DFT results

Q: What does r2SCAN+U+rVV10 give for CdFeI4 in I-4, #82?
A: The splitting between the top valence band and the next same-spin band is 0.04 eV.

Task: estimate the r2SCAN+U result for CaLa3Co2O8 in Cm.
Answer: splitting between the top valence band and the next same-spin band 0.27 eV

Q: What does r2SCAN meta-GGA give for SrCaCu2O4 in I4/mmm, #139?
A: The splitting between the top valence band and the next same-spin band is 0.98 eV.

Task: estimate the r2SCAN meta-GGA result for Bi7Ru3O18 in Cm.
Answer: splitting between the top valence band and the next same-spin band 0.15 eV

Task: estimate the r2SCAN+U result for Mn3B7O13F in R3c.
Answer: splitting between the top valence band and the next same-spin band 0.00 eV

Q: What does r2SCAN+U give for Pb2NiPuO8 in Cmmm, #65?
A: The splitting between the top valence band and the next same-spin band is 0.66 eV.

Task: estimate the r2SCAN+rVV10 result for NiAu2(CN)8·8H2O in P-1, #2.
Answer: splitting between the top valence band and the next same-spin band 0.28 eV and energy separation between the spin-up and spin-down valence-band maxima 0.21 eV

Task: estimate the r2SCAN+U result for flinkite (Mn3(AsO4)(OH)4).
Answer: splitting between the top valence band and the next same-spin band 0.00 eV

Task: estimate the r2SCAN+U result for CrSbPoO6 in P-31c, #163.
Answer: splitting between the top valence band and the next same-spin band 0.00 eV

Task: estimate the r2SCAN meta-GGA result for K2BO3 in P63/mmc, #194.
Answer: splitting between the top valence band and the next same-spin band 0.00 eV

Q: What does r2SCAN meta-GGA give for Cs4IrO5 in I4, #79?
A: The splitting between the top valence band and the next same-spin band is 0.00 eV.

Task: estimate the r2SCAN+rVV10 result for Y2In3NpTe6 in C2/m, #12.
Answer: splitting between the top valence band and the next same-spin band 0.95 eV

Q: What does r2SCAN+rVV10 give for Cs2CeP2S7 in C2, #5?
A: The splitting between the top valence band and the next same-spin band is 0.00 eV and the energy separation between the spin-up and spin-down valence-band maxima is 1.09 eV.

Q: What does r2SCAN meta-GGA give for GdCdSbO in P4/nmm, #129?
A: The splitting between the top valence band and the next same-spin band is 0.00 eV.

Task: estimate the r2SCAN+U result for Ba4Mn3CmO12 in C2/m, #12.
Answer: splitting between the top valence band and the next same-spin band 0.13 eV